Calculated properties

[PBE] AsKMg (space group P63/mmc, No. 194): cell volume V (6 atoms) = 181.9 Å³
[PET-MAD-S 1.6 (machine-learned potential)] Bi2Ge2Te5 (space group Cm, No. 8): cell volume V = 601.2 Å³, number of formula units Z = 2
[PBEsol] LaHgSbO (space group P4/nmm): cell volume V (Z = 2) = 178.0 Å³
[PBE] Cs2AuScCl6 (space group P-3m1): cell volume V (Z = 1) = 311.7 Å³
[WC] metacinnabar (HgS): cell volume V = 208.0 Å³, number of formula units Z = 4
[r2SCAN] Al2Co2NbTi (space group Pm, No. 6): cell volume V (6 atoms) = 82.68 Å³
[r2SCAN] Hf2ZrTi2N5 (space group Imm2): cell volume V (20 atoms) = 218.1 Å³, volume per atom = 10.91 Å³
[r2SCAN] La2O7Si2 (space group C2/m, No. 12): cell volume V = 323.4 Å³, number of atoms in the cell = 22